| Formula | Symmetry | System | Theory | Result |
|---|---|---|---|---|
| triclinic LiLuSeS | P1 | - | HISS | bulk modulus B_0 51 GPa |
| trigonal iron thiogallate | - | - | r2SCAN+rVV10 and PBEsol+U | ion-clamped dielectric constant 6.80; lattice contribution to the permittivity ε_latt 2.84; refractive index 2.61; birefringence 0.171; reflectance R (hν < E_g) 0.198; electronic polarizability volume 22.0 Å³ per formula unit |
| tetragonal Cr₂MnFeAl₂ | P4mm | - | r2SCAN | maximum local magnetic moment 3.66 Bohr magnetons; J_s 0.91 T; magnitude of the spin polarization at the Fermi level 25 % |
| monoclinic Ga₃In₃P₂Sb₄ | Cm | ε_biax = +3% in the (001) plane | PET-OMat-S (machine-learned potential) | V/N 31 Å3/atom |